* Au3PdSr2Ge4 (No. 115): DFT (r2SCAN) formation enthalpy -0.56 eV atom⁻¹
* AuCs2BrF8 (No. 71): r2SCAN+SOC SOC-corrected r2SCAN band gap 2.79 eV
* BeZn2O3 (No. 44): hybrid DFT (HSE06) (remark: or more) minimum vertical separation between the two lowest conduction bands near the CBM (HSE06) 3 eV, minimum direct CB1–CB2 splitting near the CBM (HSE06, up to 5 eV) 5.00 eV
* Heusler Ni2ZrIn (Fm-3m), (100) surface, ending in 2 Ni over ZrIn: DFT (r2SCAN) work function 4.42 eV
* TcTl2OF5 (No. 42): r2SCAN+rVV10 magnetic moment 0.22 μ_B/atom
* CrOSe (No. 12), at 300 K: DFT (r2SCAN) phonon thermal conductivity in the a direction inside one 100 nm grain 6.5 W m⁻¹ K⁻¹, b-axis lattice thermal conductivity of a single 100 nm grain 10 W m⁻¹ K⁻¹, lattice thermal conductivity along the c axis within a single 100 nm grain 12 W m⁻¹ K⁻¹
* SnIn5 (No. 155): DFT (r2SCAN) unscreened Drude plasma energy 9.01 eV, minimum principal-axis bare plasma energy ħω_p,min 8.22 eV, lowest bulk plasmon energy 11.58 eV, −ε1/ε2 at 633 nm 3.0, solar energy absorption of an opaque layer 9 %, T_vis of a 10 nm film 14 %
* β-OsP4 (P-1), at 300 K: DFT (r2SCAN) a-axis phonon thermal conductivity κph 27 W m⁻¹ K⁻¹, lattice thermal conductivity along the b axis 28 W m⁻¹ K⁻¹, lattice thermal conductivity along the c axis 27 W m⁻¹ K⁻¹
* ZrCa2O2Se2 (No. 139): DFT-PBEsol (remark: without LO-TO splitting) ω_max(Γ) 520 1/cm
* PbS (No. 194), (11-20) face, 4.1 Å film: DFT (LDA) E_vac − E_CBM 3.56 eV; vs lab value: PbS (Fm-3m): surface electron affinity = 4.6 eV (300 K)
* Pd12AuB4 (Im-3): DFT (r2SCAN) shear modulus μ 27.9 GPa, elastic modulus 79.2 GPa, Poisson's ratio ν 0.42, calculated density 10.7 g/cm^3, modulus of hydrostatic compression 164 GPa, Ranganathan–Ostoja-Starzewski anisotropy index 6.0
* 1T-PtS2 (No. 164), at 600 K: r2SCAN+rVV10 phonon thermal conductivity in the a direction inside one 100 nm grain 30 W m⁻¹ K⁻¹, b-axis lattice thermal conductivity of a single 100 nm grain 30 W m⁻¹ K⁻¹, lattice thermal conductivity along the c axis within a single 100 nm grain 1.2 W m⁻¹ K⁻¹
* spodiosite-type Ca2AsO4Cl: DFT (r2SCAN) Fröhlich coupling constant α for electrons 2.71, Eb (electron polaron) 142 meV, e⁻ polaron eff. mass 0.88 m_e, hole polaron coupling constant (Froehlich alpha) 6.91, effective longitudinal optical phonon frequency 50 meV
* Ga2Cu2Te3Se (No. 5), at 300 K: r2SCAN+rVV10 frequency ω at which the normalized cumulative κL reaches 50% 34 1/cm, frequency ω at which the normalized cumulative κL reaches 90% 75 1/cm
* D019 WIr3 (P63/mmc), Rh substituting for Ir, 1 in 18: DFT (r2SCAN) density of electronic states g(E) within roughly 0.4 eV on either side of the Fermi level 0.548 states/eV per atom
* PrNi2Ge2 (I4/mmm): DFT (r2SCAN) shear modulus μ 53.5 GPa, elastic modulus 140 GPa, Poisson's ratio ν 0.31, calculated density 7.93 g/cm^3, modulus of hydrostatic compression 120 GPa, Ranganathan–Ostoja-Starzewski anisotropy index 0.22
* PdK2FrF5 (No. 127): DFT (r2SCAN) K 3p PDOS per atom integrated over occupied states 6.0, band center ε_3p − E_VBM of occupied K states -11.01 eV, Pd 4d PDOS per atom integrated over occupied states 8.4, band center ε_4d − E_VBM of occupied Pd states -1.12 eV, F 2p PDOS per atom integrated over occupied states 5.7, band center ε_2p − E_VBM of occupied F states -2.72 eV
* AgPdLu2 (No. 123), +0.5% uniaxial strain along [110]: PBEsol+DMFT maximum dynamically screened moment of a d shell in the paramagnetic state 0.019 μ_B, maximum short-time (τ = 0) d-shell moment 0.763 μ_B, quasiparticle mass enhancement 1.004
* Hg2Zn2SSe3 (No. 156), +1.6% biaxial strain in the (0001) plane: r2SCAN+rVV10 calculated bandgap 0.25 eV
* Al2Cu2TeSe3 (No. 5), F-for-Te substitution (FTe), in the growth that favours it most: r2SCAN with HSE06 band edges formation energy E_f of the defect with charge +1 for a Fermi level at the top of the valence band 1.19 eV, formation energy E_f of the defect with charge -1 for a Fermi level at the top of the valence band 4.28 eV
* In3Pd4CaSr2 (No. 115): DFT (r2SCAN) resistivity–mean free path product along the worst axis 19.4 ×10⁻¹⁶ Ω m²
* PdCa2Si3 (No. 191): DFT (r2SCAN) electric field gradient Vzz at Pd 18.0 ×10²¹ V/m², Pd-site field-gradient asymmetry parameter 0.00, Pd quadrupolar coupling constant CQ (absolute value) 287 MHz, highest ν_NQR(Pd) 86.0 MHz, electric field gradient Vzz at Si -2.39 ×10²¹ V/m², Si-site field-gradient asymmetry parameter 0.47
* Nb4TaBa2O9 (No. 123): DFT (r2SCAN) plasma frequency 3.06 eV, root mean square (RMS) electron velocity on the Fermi surface 5.92 ×10⁵ m/s, ρλ 31.5 ×10⁻¹⁶ Ω m², min. plasma freq. 0.87 eV, maximum plasma frequency 3.69 eV, product of resistivity and electron mean free path along the most favourable axis 21.7 ×10⁻¹⁶ Ω m²
* Ga4Sr3O9 (No. 2): DFT (r2SCAN) single-crystal elastic constant C24 -6.5 GPa, single-crystal elastic constant C25 -10.9 GPa, single-crystal elastic constant C26 3.4 GPa, single-crystal elastic constant C34 -7.6 GPa, single-crystal elastic constant C35 6.1 GPa, single-crystal elastic constant C36 -3.2 GPa